According to r2SCAN+U and HSE06, Fe₄Cu₃NdO₁₂ in Im-3 has a band center of the strongest IR absorption of 483 cm-1, an infrared intensity I_IR of the strongest IR-active phonon of 11372 km/mol, a summed IR intensity ΣI_IR of 19348 km/mol and a largest ω_LO among the polar modes of 648 cm-1. At the r2SCAN+U+rVV10 and HSE06 level, MoMnTeO₆ in P2₁2₁2 shows a band center of the strongest IR absorption of 655 cm-1, an infrared intensity I_IR of the strongest IR-active phonon of 1408 km/mol, a summed IR intensity ΣI_IR of 8703 km/mol and a largest ω_LO among the polar modes of 980 cm-1. At the r2SCAN+U and HSE06 level, monoclinic TaCeO₄ in P2₁/c shows a band center of the strongest IR absorption of 300 cm-1, an infrared intensity I_IR of the strongest IR-active phonon of 909 km/mol, a summed IR intensity ΣI_IR of 8569 km/mol and a largest ω_LO among the polar modes of 844 cm-1. At the r2SCAN+U and HSE06 level, Sr2MoO4 in Pbca shows a band center of the strongest IR absorption of 588 cm-1, an infrared intensity I_IR of the strongest IR-active phonon of 1435 km/mol, a summed IR intensity ΣI_IR of 7373 km/mol and a largest ω_LO among the polar modes of 736 cm-1. At the PBEsol+U level, Ba2SrIrO6 in Fm-3m shows a band center of the strongest IR absorption of 582 cm-1, an infrared intensity I_IR of the strongest IR-active phonon of 1930 km/mol, a summed IR intensity ΣI_IR of 9474 km/mol and a largest ω_LO among the polar modes of 682 cm-1. According to r2SCAN+rVV10 and r2SCAN, Tl6SeI4 in P4/mnc has a band center of the strongest IR absorption of 61 cm-1, an infrared intensity I_IR of the strongest IR-active phonon of 414 km/mol, a summed IR intensity ΣI_IR of 1286 km/mol and a largest ω_LO among the polar modes of 141 cm-1. According to r2SCAN+U and HSE06, TiFeLaCaO₆ in Pc has a band center of the strongest IR absorption of 226 cm-1, an infrared intensity I_IR of the strongest IR-active phonon of 2071 km/mol, a summed IR intensity ΣI_IR of 14387 km/mol and a largest ω_LO among the polar modes of 747 cm-1. According to r2SCAN+rVV10 and r2SCAN, SrH₄P₂O₆ in P-1 has a band center of the strongest IR absorption of 3256 cm-1, an infrared intensity I_IR of the strongest IR-active phonon of 2202 km/mol, a summed IR intensity ΣI_IR of 9677 km/mol and a largest ω_LO among the polar modes of 3303 cm-1.